alpha-CrSr₂O₄ by PBEsol => unit cell volume (Z = 2) 176.2 Å³
zinc-blende CdS (F-43m) by PBEsol => unit cell volume 198.4 Å³, number of atoms in the cell 8
Al₂GaSc₃N₆ (Amm2, no. 38) by PBEsol => unit cell volume (Z = 2) 281.0 Å³
Mo₄V (C2/m, no. 12) by PET-MAD-S 1.6 (machine-learned potential) => unit cell volume (10 atoms) 152.2 Å³
tin monosulfide (SnS) (Ama2, no. 40) by r2SCAN+rVV10 => unit cell volume (Z = 4) 195.3 Å³
ZrHfO4 (I-4m2) by PBEsol => unit cell volume 167.9 Å³, number of formula units Z 2
AcNaPo₂ (P3̄m1, no. 164) by HSE06 => unit cell volume 160.5 Å³, number of formula units Z 1
ScAg₄ (I4/m, no. 87) by PBEsol => unit cell volume 171.8 Å³, number of formula units Z 2
MgCdBaTe₃ (Cmcm, no. 63) by PET-MAD-S 1.6 (machine-learned potential) => unit cell volume 783.8 Å³, number of formula units Z 4
Ca3Cd2Al (P4/mmm) by r²SCAN => unit cell volume 162.2 Å³, number of atoms in the cell 6, volume per atom 27.03 Å³
Sn₂CrInSe₆ (P3̄1m, no. 162) by r2SCAN+rVV10 => unit cell volume (Z = 1) 266.4 Å³, volume per atom 26.64 Å³
LiTaOF4 (I-4) by r²SCAN => unit cell volume (14 atoms) 186.5 Å³, volume per atom 13.32 Å³